Computed values

| formula | symmetry | method | result |
|---|---|---|---|
| TbCuS2 | P21/c | r²SCAN | cell volume (Z = 4) 298.4 Å³ |
| LaGa2 | #191 | revPBE+D3(BJ) | conventional cell volume (3 atoms) 69.31 Å³ |
| Ga5AlN2As4 | #156 | r²SCAN | cell volume V 226.0 Å³; number of formula units Z 1; volume per atom 18.83 Å³ |
| pyrite-type RuS2 | #205 | PET-OMat-S (machine-learned potential) | volume of the unit cell 180.4 Å³; number of atoms in the cell 12 |